Y5Sc3 in Cmmm; r²SCAN; N(E_F): 1.31 per eV per atom